Simulation summary

Calculations on Bi8 Br4 Mo1 S16 Sb3 in P-1 with r2SCAN+rVV10 yield a theoretical density of 6.35 g/cm³, a signed distance to the hull of all other phases (positive above) of 60 meV per atom and a cohesive energy of 3.30 eV/atom.
Calculations on Ag2 Al2 S3 Te1 in C2 with r2SCAN meta-GGA yield a theoretical density of 4.39 g/cm³, a signed distance to the hull of all other phases (positive above) of 49 meV per atom and a cohesive energy of 3.77 eV/atom.
Calculations on melt-quenched amorphous Si0.67Al0.28Sr0.05O0.62N0.79 with r2SCAN+rVV10 (remark: a learned potential made the glass) yield a density (d) of 3.033 g/cm³, a modulus of elasticity in tension of 167.356 GPa, a mean cation coordination number of 4.225, an average nearest-neighbor bond length of 1.839 Å and a formation energy per atom (E_form) of -1.930 eV/atom.
Calculations on amorphous Zr75Ti18Si7 with r2SCAN meta-GGA (remark: a learned potential made the glass; some cells are partly ordered) yield a mass per unit volume of 6.10 g/cm³.
Calculations on B11 V4 in Cmmm (NM calculation) with r2SCAN meta-GGA yield a theoretical density of 4.58 g/cm³, a cohesive energy of 6.26 eV/atom and a total density of states (TDOS) at EF of 0.348 per eV per atom.
With r2SCAN meta-GGA, we obtain for BaCa9Ir20 in R-3m a theoretical density of 13.37 g/cm³, a signed distance to the hull of all other phases (positive above) of 33 meV per atom, a cohesive energy of 5.94 eV/atom and a total density of states (TDOS) at EF of 0.74 per eV per atom.
Calculations on Co2 Nb1 W1 in P-1 with r2SCAN meta-GGA yield a theoretical density of 11.62 g/cm³, a signed distance to the hull of all other phases (positive above) of 43 meV per atom, a cohesive energy of 5.99 eV/atom and a total density of states (TDOS) at EF of 0.48 per eV per atom.
Calculations on As2 Ba1 Hg2 O8 in R-3 with r2SCAN meta-GGA yield a theoretical density of 7.37 g/cm³, a signed distance to the hull of all other phases (positive above) of 30 meV per atom and a cohesive energy of 3.86 eV/atom.
With r2SCAN meta-GGA, we obtain for B4 Mn2 Mo1 in Immm a theoretical density of 6.92 g/cm³, a signed distance to the hull of all other phases (positive above) of 12 meV per atom, a cohesive energy of 5.71 eV/atom and a total density of states (TDOS) at EF of 0.32 per eV per atom.
With DFT (PBEsol), we obtain for Cu4 Sb1 in I4/m a theoretical density of 9.229 g/cm³, an average nearest-neighbor distance of 2.563 Å, a cell parameter a of 6.011 Å, a c-axis lattice parameter of 3.744 Å and a mean distance d_avg of the 12 nearest atoms from the Sb site of 2.701 Å.
Calculations on melt-quenched amorphous (ZnO)0.63(Al2O3)0.247(In2O3)0.123 with r2SCAN+rVV10 (remark: a learned potential made the glass) yield a density (d) of 4.987 g/cm³, a modulus of elasticity in tension of 112.602 GPa, a mean cation coordination number of 4.560, an average nearest-neighbor bond length of 1.959 Å and a formation energy per atom (E_form) of -2.246 eV/atom.
Calculations on Ga1 Mo1 O6 Y1 in P21/c with r2SCAN meta-GGA yield a theoretical density of 4.32 g/cm³, a signed distance to the hull of all other phases (positive above) of 60 meV per atom and a cohesive energy of 5.91 eV/atom.
With r2SCAN meta-GGA, we obtain for Co3Ir3Al2 in P4/mmm a theoretical density of 13.22 g/cm³, a signed distance to the hull of all other phases (positive above) of 30 meV per atom, a cohesive energy of 5.83 eV/atom and a total density of states (TDOS) at EF of 0.46 per eV per atom.
With r2SCAN+rVV10, we obtain for Ag1 Cs1 Hf1 Se3 in P21/m a theoretical density of 6.49 g/cm³, a signed distance to the hull of all other phases (positive above) of -16 meV per atom and a cohesive energy of 4.39 eV/atom.
Calculations on amorphous Co56Fe22Nb17B5 with r2SCAN meta-GGA (remark: a learned potential made the glass) yield a mass per unit volume of 8.49 g/cm³.
Calculations on ordered Hg0.125Zn0.875S in P3m1 with r2SCAN+rVV10 yield a theoretical density of 4.73 g/cm³, a signed distance to the hull of all other phases (positive above) of 18 meV per atom and a cohesive energy of 3.19 eV/atom.
With r2SCAN meta-GGA, we obtain for In2 Ir2 Sn1 in P63/mmc a theoretical density of 11.84 g/cm³, a cohesive energy of 4.59 eV/atom and a total density of states (TDOS) at EF of 0.457 per eV per atom.
Calculations on Mg6 O8 Si1 in Fm-3m with r2SCAN meta-GGA yield a theoretical density of 3.50 g/cm³, a signed distance to the hull of all other phases (positive above) of 45 meV per atom and a cohesive energy of 5.49 eV/atom.
Calculations on B2 C2 Ca1 in I4/mcm with r2SCAN meta-GGA yield a theoretical density of 2.70 g/cm³, a signed distance to the hull of all other phases (positive above) of -68 meV per atom and a cohesive energy of 6.36 eV/atom.
With r2SCAN+rVV10, we obtain for C1 Mg2 N4 Ti1 in C2/c a theoretical density of 3.42 g/cm³, a signed distance to the hull of all other phases (positive above) of 32 meV per atom and a cohesive energy of 5.61 eV/atom.
Calculations on Au1 Cu1 Pd4 Pt2 in I4/mmm with r2SCAN meta-GGA yield a theoretical density of 14.89 g/cm³, an average nearest-neighbor distance of 2.760 Å, a cell parameter a of 5.572 Å, a c-axis lattice parameter of 7.733 Å, a mean bond length at the Cu site for 12-fold coordination of 2.769 Å and a mean bond length at the Pd site for 12-fold coordination of 2.769 Å.
When Ge2 S5 Tl2 (monoclinic) is measured, the density is 5.03 g/cm³ (X-ray density). Calculations on Ge2 S5 Tl2 in C2/c with r2SCAN meta-GGA yield a theoretical density of 4.83 g/cm³, a signed distance to the hull of all other phases (positive above) of -23 meV per atom and a cohesive energy of 3.46 eV/atom.
Calculations on Cr1 Ni7 in P4/mmm with r2SCAN meta-GGA yield a theoretical density of 8.93 g/cm³.
Calculations on Ni1 V5 in Cmmm with r2SCAN meta-GGA yield a theoretical density of 6.81 g/cm³.